Within PBEsol, tetragonal Cu2HgS4Sn (I-42m) (-0.8% [100] uniaxial strain) is found to have a lowest optical phonon at the zone centre (negative if imaginary) of 44.71 cm⁻¹.
Within r2SCAN, orthorhombic germanium ditelluride (Pbcn) (+4.5% shear deformation between [100] and [001]) is found to have a lowest optical phonon at the zone centre (negative if imaginary) of -28.54 cm⁻¹.
Within PBEsol, tetragonal Ga2InZr (P4/mmm) is found to have a lowest optical phonon at the zone centre (negative if imaginary) of 111.5 cm⁻¹.
tetragonal AlGa2N3 (I-4m2) (+0.8% [110] uniaxial strain) was studied in r2SCAN, where its lowest optical phonon at the zone centre (negative if imaginary) equals 175.5 cm⁻¹, its mean lattice thermal conductivity at 300 K equals 122.3 W/(m K), its lattice thermal conductivity across the c axis at 300 K equals 141.3 W/(m K) and its mean lattice thermal conductivity at 300 K with a single isotope of each element equals 134.3 W/(m K).
Within PBEsol, NiCu2 (C2/m) is found to have a lowest optical phonon at the zone centre (negative if imaginary) of 159.0 cm⁻¹.
Within PBEsol, MgBeSn2P2As2 (P1) (+3% biaxial strain in the (001) plane, other dimensions held) is found to have a lowest optical phonon at the zone centre (negative if imaginary) of 78.97 cm⁻¹.
Within SevenNet-0+D3(BJ) (machine-learned potential), rhombohedral B5P3Sb2 (R3m) (biaxially strained by +3% in the (0001) plane) is found to have a lowest optical phonon at the zone centre (negative if imaginary) of 61.92 cm⁻¹.
orthorhombic Ca2NiPdZn (Imm2) (at 10 GPa) was studied in PET-MAD-S 1.6 (machine-learned potential), where its lowest optical phonon at the zone centre (negative if imaginary) equals 113.7 cm⁻¹.
Cd4HgS4Te (Imm2) (-1% biaxial strain in the (001) plane) was studied in PBEsol, where its lowest optical phonon at the zone centre (negative if imaginary) equals 26.51 cm⁻¹.
TaPt2 (Cmcm) (-1.5% uniaxial strain along [100]) was studied in PBEsol, where its lowest optical phonon at the zone centre (negative if imaginary) equals 62.35 cm⁻¹.
Within r²SCAN+rVV10, trigonal S7SeTi3Zr (P3m1) (using the ZrSn3S7Se cell parameters) is found to have a lowest optical phonon at the zone centre (negative if imaginary) of -63.31 cm⁻¹.
KNbO2 (R3m) was studied in r2SCAN, where its lowest optical phonon at the zone centre (negative if imaginary) equals 127.3 cm⁻¹, its mean lattice thermal conductivity at 300 K equals 27.52 W/(m K), its lattice thermal conductivity across the c axis at 300 K equals 36.30 W/(m K), its lattice thermal conductivity along the c axis at 300 K equals 9.955 W/(m K) and its mean lattice thermal conductivity at 300 K with a single isotope of each element equals 28.06 W/(m K).
tetragonal Mo2Si8VW (P4/mmm) was studied in PET-OMat-S (machine-learned potential), where its lowest optical phonon at the zone centre (negative if imaginary) equals 103.7 cm⁻¹.
orthorhombic ordered Ga0.2In0.8N (Imm2) was studied in PET-OMat-S+D3(BJ) (machine-learned potential), where its lowest optical phonon at the zone centre (negative if imaginary) equals 78.76 cm⁻¹.
Cr3Si-type AsV3 was studied in HSEsol, where its lowest optical phonon at the zone centre (negative if imaginary) equals 151.9 cm⁻¹.
rhombohedral CdH6RuSr (R3m) was studied in AM05, where its lowest optical phonon at the zone centre (negative if imaginary) equals 93.51 cm⁻¹.